First-principles data

Compound  Symmetry  Method  Result
K3PaPu3Se8  No. 166  r2SCAN+rVV10  n-type DOS effective mass 18 mₑ; CB effective density of states at room temperature 1.9e+21 cm⁻³; spacing of the two lowest conduction bands in the spin channel of the CBM 0.01 eV; energy of the opposite-spin conduction band minimum above the CBM 1.00 eV; m*_DOS,h 7.9 mₑ; effective density of states in the valence band at room temperature 5.6e+20 cm⁻³
K3Ce3PaS8  R-3m  r2SCAN+rVV10  n-type DOS effective mass 3.0 mₑ; CB effective density of states at room temperature 1.3e+20 cm⁻³; spacing of the two lowest conduction bands in the spin channel of the CBM 0.01 eV; energy of the opposite-spin conduction band minimum above the CBM 0.22 eV; hole effective mass mp* 40 mₑ; m*_DOS,h 7.9 mₑ
Mg2CrV3S8  No. 166  r2SCAN meta-GGA  n-type DOS effective mass 3.6 mₑ; CB effective density of states at room temperature 1.7e+20 cm⁻³; spacing of the two lowest conduction bands in the spin channel of the CBM 0.00 eV; energy of the opposite-spin conduction band minimum above the CBM 0.60 eV; hole effective mass mp* 3.1 mₑ; m*_DOS,h 5.2 mₑ
Cs2AgI5  No. 69  r2SCAN+rVV10  n-type DOS effective mass 3.6 mₑ; CB effective density of states at room temperature 1.7e+20 cm⁻³; spacing of the two lowest CBs 2.28 eV; hole effective mass mp* 0.29 mₑ; m*_DOS,h 2.5 mₑ; effective density of states in the valence band at room temperature 9.6e+19 cm⁻³